Simulation summary

| crystal | symmetry | functional | result |
|---|---|---|---|
| orthorhombic Hf4Mo | Fmmm, No. 69 | PET-OMAD-S (machine-learned potential) | unit cell volume 401.1 Å³; number of atoms in the cell 20 |
| hexagonal SnZr3 | P63/mmc, No. 194 | r2SCAN meta-GGA | unit cell volume (Z = 2) 178.6 Å³; volume per atom 22.32 Å³ |
| monoclinic CdHfO5Si | C2/c, No. 15 | r2SCAN meta-GGA | conventional cell volume 405.8 Å³; number of formula units Z 4; volume per atom 12.68 Å³ |
| TaTe3 | Cmcm | r2SCAN+rVV10 | cell volume V 429.9 Å³; number of formula units Z 4; volume per atom 26.87 Å³ |